First-principles data

[r2SCAN+rVV10] Y2PtGeRu2O12 (#149): mean atomic volume = 12 Å^3/atom
[r2SCAN] Na6Au2O (#225): position of the reflectivity dip = 570 nm, reflectivity at the dip = 13 %